Computed values

When ZnCd3Te4 (P-43m) is calculated with r2SCAN0 (remark: doubtful: it includes the strain energy of another functional's geometry), the formation energy referenced to the F-43m phases of CdTe and ZnTe is 7.112 meV/atom. When Zn3CdTe4 (P-43m) is calculated with LDA (remark: doubtful: it includes the strain energy of another functional's geometry), the formation energy referenced to the F-43m phases of CdTe and ZnTe is 10.44 meV/atom.